We ran r2SCAN meta-GGA on Sr2Zr7O16 in R-3 and found that its aa component of the lattice thermal conductivity tensor at 300 K (BTE with r2SCAN force constants) is 5.67 W m⁻¹ K⁻¹, its lattice thermal cond. κ_latt ∥ b (T = 300 K, r2SCAN, Boltzmann eq.) is 5.67 W m⁻¹ K⁻¹, its c-axis lattice thermal conductivity at 300 K from the Boltzmann transport equation with r2SCAN is 6.72 W m⁻¹ K⁻¹, its thermal-conductivity-weighted median phonon mean free path at 300 K from r2SCAN BTE calculations is 38.8 nm, its average LTC at 300 K excluding isotope scattering, from r2SCAN Boltzmann transport calculations is 6.04 W m⁻¹ K⁻¹ and its Γ_4ph/Γ_total of heat-carrying phonons at 300 K (r2SCAN, BTE) is 3.6 %.
When GdRhTe in F-43m is calculated with r2SCAN meta-GGA (remark: without scattering by spins), the aa component of the lattice thermal conductivity tensor at 300 K (BTE with r2SCAN force constants) is 4.86 W m⁻¹ K⁻¹, the lattice thermal cond. κ_latt ∥ b (T = 300 K, r2SCAN, Boltzmann eq.) is 4.86 W m⁻¹ K⁻¹, the c-axis lattice thermal conductivity at 300 K from the Boltzmann transport equation with r2SCAN is 4.86 W m⁻¹ K⁻¹, the average LTC at 300 K excluding isotope scattering, from r2SCAN Boltzmann transport calculations is 4.94 W m⁻¹ K⁻¹ and the κ_L along the highest-κ direction at 300 K (r2SCAN, BTE) is 4.86 W m⁻¹ K⁻¹.
When Cu1 Ge1 Se7 Y3 in No. 173 is calculated with r²SCAN+rVV10, the aa component of the lattice thermal conductivity tensor at 300 K (BTE with r2SCAN force constants) is 1.52 W m⁻¹ K⁻¹, the lattice thermal cond. κ_latt ∥ b (T = 300 K, r2SCAN, Boltzmann eq.) is 1.52 W m⁻¹ K⁻¹, the c-axis lattice thermal conductivity at 300 K from the Boltzmann transport equation with r2SCAN is 1.48 W m⁻¹ K⁻¹, the thermal-conductivity-weighted median phonon mean free path at 300 K from r2SCAN BTE calculations is 31.5 nm, the average LTC at 300 K excluding isotope scattering, from r2SCAN Boltzmann transport calculations is 1.53 W m⁻¹ K⁻¹ and the Γ_4ph/Γ_total of heat-carrying phonons at 300 K (r2SCAN, BTE) is 7.9 %.
When P2 Rb2 Sn1 in No. 72 is calculated with r²SCAN+rVV10, the aa component of the lattice thermal conductivity tensor at 300 K (BTE with r2SCAN force constants) is 0.84 W m⁻¹ K⁻¹, the lattice thermal cond. κ_latt ∥ b (T = 300 K, r2SCAN, Boltzmann eq.) is 0.59 W m⁻¹ K⁻¹, the c-axis lattice thermal conductivity at 300 K from the Boltzmann transport equation with r2SCAN is 1.67 W m⁻¹ K⁻¹, the thermal-conductivity-weighted median phonon mean free path at 300 K from r2SCAN BTE calculations is 7.8 nm, the average LTC at 300 K excluding isotope scattering, from r2SCAN Boltzmann transport calculations is 1.04 W m⁻¹ K⁻¹ and the Γ_4ph/Γ_total of heat-carrying phonons at 300 K (r2SCAN, BTE) is 14.8 %.